First-principles data

Tl2TaCl6 in C2/m, #12 by r²SCAN+rVV10 -> formation energy relative to the convex hull 18 meV per atom, E_coh 3.79 eV per atom, mass per unit volume 5.66 g/cm^3, formation energy per atom including spin-orbit coupling -1.421 eV per atom
hexagonal Hg2NBr by r²SCAN+rVV10 -> formation energy relative to the convex hull 391 meV per atom, E_coh 1.81 eV per atom, mass per unit volume 7.67 g/cm^3, formation energy per atom including spin-orbit coupling 0.126 eV per atom; vs expt.: Hg2NBr (phase not stated): formation enthalpy = 15 kcal/mol
perovskite LuMnO3 by r²SCAN+U -> formation energy relative to the convex hull 34 meV per atom, mass per unit volume 8.38 g/cm^3
RbSi2O4(OH) in Pna2_1, #33 by DFT-r2SCAN -> formation energy relative to the convex hull 0.0 meV per atom, E_coh 5.54 eV per atom, mass per unit volume 2.90 g/cm^3
Fr6Be8O11 in P-1 by DFT-r2SCAN -> formation energy relative to the convex hull 34 meV per atom, mass per unit volume 6.09 g/cm^3, formation energy per atom including spin-orbit coupling -2.291 eV per atom
BiMgMnO6 in P-1, #2 by DFT-r2SCAN -> formation energy relative to the convex hull 193 meV per atom, E_coh 4.24 eV per atom, mass per unit volume 6.31 g/cm^3, formation energy per atom including spin-orbit coupling -1.493 eV per atom
Rb5NaF6 in C2/m, #12 by DFT-r2SCAN -> formation energy relative to the convex hull 42 meV per atom, E_coh 3.68 eV per atom, mass per unit volume 3.79 g/cm^3
Tl(SO4)(OH) in P1 by DFT-r2SCAN -> formation energy relative to the convex hull 10 meV per atom, E_coh 3.87 eV per atom, mass per unit volume 5.33 g/cm^3, formation energy per atom including spin-orbit coupling -1.160 eV per atom
RbMnSn2Cl8 in P-1 by r²SCAN+U+rVV10 -> formation energy relative to the convex hull 122 meV per atom, mass per unit volume 3.38 g/cm^3, formation energy per atom including spin-orbit coupling -1.370 eV per atom
Ba3EuPa2O9 in C2, #5 by DFT-r2SCAN -> formation energy relative to the convex hull 0.0 meV per atom, E_coh 6.62 eV per atom, mass per unit volume 7.41 g/cm^3, formation energy per atom including spin-orbit coupling -3.529 eV per atom
Ba2Cu2NpSe5 in C2/m, #12 by r²SCAN+rVV10 -> formation energy relative to the convex hull 0.0 meV per atom, E_coh 4.70 eV per atom, mass per unit volume 6.67 g/cm^3, formation energy per atom including spin-orbit coupling -1.576 eV per atom
Cs2Ce2HfS6 in C2/m, #12 by r²SCAN+rVV10 -> formation energy relative to the convex hull 32 meV per atom, E_coh 5.26 eV per atom, mass per unit volume 4.39 g/cm^3, formation energy per atom including spin-orbit coupling -2.025 eV per atom